Calculated properties

When the C–Mg complex (C_Si–Mg_Si) in 4H-SiC is calculated with HSE06 hybrid DFT (remark: shallow levels aren't counted), the maximum stable charge is 1 e and the lowest stable charge state is -2 e.

When the Li–Li complex (Li_Zn–Li_Zn) in zincblende ZnSe (space group F-43m) is calculated with HSE06 hybrid DFT (remark: shallow levels aren't counted), the maximum stable charge is 0 e and the lowest stable charge state is -2 e.

When the Mg–O complex (Mg_Ga–O_As) in zincblende GaAs (space group F-43m) is calculated with HSE06 hybrid DFT (remark: shallow levels aren't counted), the maximum stable charge is 0 e and the lowest stable charge state is -2 e.

When the Ge–Mg complex (Ge_Zr–Mg_Zr) in m-ZrO2 is calculated with HSE06 hybrid DFT (remark: the host may rearrange around Ge_Zr–Mg_Zr(0); shallow levels aren't counted), the maximum stable charge is 0 e.

We ran HSE06 hybrid DFT on Al on Ti's site in rutile TiO2 (space group P42/mnm) (remark: sensitive to the host's soft mode; shallow levels aren't counted) and found that its maximum stable charge is 1 e and its lowest stable charge state is -1 e.